| Compound | Case | Theory | Remark | Result |
|---|---|---|---|---|
| Zr0.1667Si0.1667O0.6667 glass | H-for-O substitution | hybrid DFT (HSE06) | this method failed its lab check; a learned potential made the glass; the carrier often lies away from the defect | standard deviation over sites of the transition level above valence band (+1/0) 0.16 eV; standard deviation over sites of the transition level above valence band (+1/-1) 0.18 eV |
| Sr0.2Ti0.2O0.6 glass | S-for-O substitution | hybrid DFT (HSE06) | this method failed its lab check; a learned potential made the glass | standard deviation over sites of the transition level above valence band (+2/+1) 0.32 eV; standard deviation over sites of the transition level above valence band (+1/0) 0.28 eV; standard deviation over sites of the transition level above valence band (0/-1) 0.14 eV; standard deviation over sites of the transition level above valence band (+2/0) 0.29 eV |
| La0.1818Hf0.1818O0.6364 glass | Ta-for-Hf substitution | hybrid DFT (HSE06) | this method failed its lab check; a learned potential made the glass | standard deviation over sites of the transition level above valence band (+1/0) 0.23 eV; standard deviation over sites of the transition level above valence band (0/-1) 0.26 eV; standard deviation over sites of the transition level above valence band (+1/-1) 0.15 eV |
| Si0.3636N0.1818O0.4545 glass | Os-for-Si substitution | hybrid DFT (HSE06) | this method failed its lab check in oxides; a learned potential made the glass; HSE06 spreads holes too much in silica; often metastable | standard deviation over sites of the transition level above valence band (+2/+1) 0.18 eV |
| Y0.4O0.6 glass | S-for-O substitution | hybrid DFT (HSE06) | this method failed its lab check; a learned potential made the glass; the carrier often lies away from the defect | standard deviation over sites of the transition level above valence band (0/-1) 0.14 eV |